{"compound": "tetragonal IrIn3", "space_group": "P4_2/mnm", "system": "In 3d core level, reference: indium, in space group 139", "method": "r²SCAN", "binding energy E_B (E_F = 0) [eV]": 444.36, "core-level binding energy shift [eV]": 0.46, "initial-state shift [eV]": 0.33, "screening contribution to ΔE_B [eV]": 0.13}
{"compound": "WAl12", "space_group": "Im-3", "system": "W 4f core level, reference: tungsten, in space group 229", "method": "r²SCAN", "binding energy E_B (E_F = 0) [eV]": 30.16, "core-level binding energy shift [eV]": -1.24, "initial-state shift [eV]": -1.12, "screening contribution to ΔE_B [eV]": -0.11}
{"compound": "tetragonal V5S4", "space_group": "I4/m", "system": "V 2p core level, reference: vanadium, in space group 229", "method": "r²SCAN", "binding energy E_B (E_F = 0) [eV]": 512.20, "core-level binding energy shift [eV]": 0.10, "initial-state shift [eV]": 0.35, "screening contribution to ΔE_B [eV]": -0.26}
{"compound": "nevskite (BiSe)", "space_group": "P-3m1", "system": "Bi 4f core level, reference: bismuth, in space group 166", "method": "r²SCAN", "binding energy E_B (E_F = 0) [eV]": 157.68, "core-level binding energy shift [eV]": 0.68, "initial-state shift [eV]": 0.67, "screening contribution to ΔE_B [eV]": 0.01}
{"compound": "tetragonal SrAl4", "space_group": "I4/mmm", "system": "Al 2p3/2 core level", "method": "HSE", "binding energy E_B (E_F = 0) [eV]": 72.64}
{"compound": "delta-FeAl3Si2", "space_group": "Pbcn", "system": "Al 2p core level, reference: aluminium, in space group 225", "method": "r²SCAN", "binding energy E_B (E_F = 0) [eV]": 72.41, "core-level binding energy shift [eV]": -0.29, "initial-state shift [eV]": -0.50, "screening contribution to ΔE_B [eV]": 0.21}
{"compound": "monoclinic CaMn3V4O12", "space_group": "C2/m", "system": "Ca 2p core level, reference: calcium, in space group 225", "method": "r²SCAN", "binding energy E_B (E_F = 0) [eV]": 346.30, "core-level binding energy shift [eV]": 0.10, "initial-state shift [eV]": -1.60, "screening contribution to ΔE_B [eV]": 1.70}
{"compound": "CuAl2O4 spinel", "system": "Cu 2p core level, reference: copper, in space group 225", "method": "r²SCAN", "binding energy E_B (E_F = 0) [eV]": 929.82, "core-level binding energy shift [eV]": -2.88, "initial-state shift [eV]": -0.48, "screening contribution to ΔE_B [eV]": -2.40}
{"compound": "monoclinic Cu2HgSnSe2S2", "space_group": "C2", "system": "Sn 3d core level, reference: white tin, in space group 141", "method": "r²SCAN", "binding energy E_B (E_F = 0) [eV]": 486.09, "core-level binding energy shift [eV]": 1.19, "initial-state shift [eV]": 0.80, "screening contribution to ΔE_B [eV]": 0.39}
{"compound": "orthorhombic Pt5Ga3", "space_group": "Cmmm", "system": "Ga 2p core level, reference: gallium, in space group 64", "method": "r²SCAN", "binding energy E_B (E_F = 0) [eV]": 1117.07, "core-level binding energy shift [eV]": 0.67, "initial-state shift [eV]": 0.31, "screening contribution to ΔE_B [eV]": 0.36}
{"compound": "1T-ZrTe2", "space_group": "P-3m1", "system": "Zr 3d5/2 core level", "method": "HSE", "binding energy E_B (E_F = 0) [eV]": 179.19}
{"compound": "cubic V3W5", "space_group": "Im-3m", "system": "V 2p core level, reference: vanadium, in space group 229", "method": "r²SCAN", "binding energy E_B (E_F = 0) [eV]": 512.33, "core-level binding energy shift [eV]": 0.23, "initial-state shift [eV]": 0.08, "screening contribution to ΔE_B [eV]": 0.15}
{"compound": "full-Heusler YPd2Sb", "system": "Pd 3d5/2 core level", "method": "HSE", "binding energy E_B (E_F = 0) [eV]": 334.34}
{"compound": "cubic perovskite BaVO3", "system": "Ba 3d core level, reference: barium, in space group 229", "method": "r²SCAN", "binding energy E_B (E_F = 0) [eV]": 778.29, "core-level binding energy shift [eV]": -2.21, "initial-state shift [eV]": -3.56, "screening contribution to ΔE_B [eV]": 1.34}
{"compound": "hexagonal Sr5Bi3", "space_group": "P6_3/mcm", "system": "Bi 4f core level, reference: bismuth, in space group 166", "method": "r²SCAN", "binding energy E_B (E_F = 0) [eV]": 156.63, "core-level binding energy shift [eV]": -0.37, "initial-state shift [eV]": -0.57, "screening contribution to ΔE_B [eV]": 0.20}
{"compound": "tetragonal Ru2Al3", "space_group": "I4/mmm", "system": "Al 2p3/2 core level", "method": "HSE", "binding energy E_B (E_F = 0) [eV]": 72.09}